Calculated properties

crystal, space group, method, result
orthorhombic AgIr2Cr, Pmma, DFT-r2SCAN, cell volume 1165 Å³; number of atoms in the cell 80
monoclinic Al2Mg2Po5, C2, DFT-r2SCAN, unit cell volume 648.0 Å³; number of formula units Z 2; volume per atom 36.00 Å³
Al, I-43d, DFT-PBEsol, unit-cell volume (12 atoms) 208.4 Å³
trigonal Zr4CSb2As, P-3m1, DFT-r2SCAN, cell volume V 161.5 Å³; number of formula units Z 1; volume per atom 20.19 Å³
orthorhombic ZnCuCsSe2, Cccm, r2SCAN+rVV10, cell volume V 490.0 Å³; number of atoms in the cell 20; volume per atom 24.50 Å³
BaCuGe3, Fmm2, DFT-r2SCAN, cell volume 423.9 Å³; number of formula units Z 4
BaSrTiSnO6, F-43m, PBE0, unit cell volume 516.4 Å³; number of atoms in the cell 40; volume per atom 12.91 Å³
monoclinic Ge2SnClF7, Cm, rev-vdW-DF2, unit cell volume (Z = 2) 396.6 Å³
tetragonal Ag8Sc, I4/mmm, r2SCAN+SOC, volume of the conventional unit cell 318.3 Å³; number of atoms in the cell 18
In4SeS3, Pm-3m, DFT-r2SCAN, conventional cell volume 185.3 Å³; number of atoms in the cell 8
tetragonal Ga5RhU, P4/mmm, SevenNet-l3i5 (machine-learned potential), unit cell volume (7 atoms) 127.4 Å³
YScSi3, Cmcm, DFT-r2SCAN, volume of the unit cell (Z = 4) 371.2 Å³